Simulation summary

Q: What does PET-OMat-S (machine-learned potential) give for Pt5Au3Ag2 [P1]?
A: The unit cell volume is 166.2 Å³, the number of formula units Z is 1 and the volume per atom is 16.62 Å³.

Q: What does DFT (PBEsol) give for CsZnAlP$_2$ [C2/m, No. 12]?
A: The unit cell volume (20 atoms) is 503.8 Å³.

Task: estimate the r2SCAN meta-GGA result for Sr$_2$MnS$_3$ [Pmn2$_1$, No. 31].
Answer: unit cell volume (72 atoms) 1841 Å³

Task: estimate the PET-OMat-S (machine-learned potential) result for V$_2$B$_3$ [Cmcm, No. 63].
Answer: unit cell volume 167.0 Å³ and number of formula units Z 4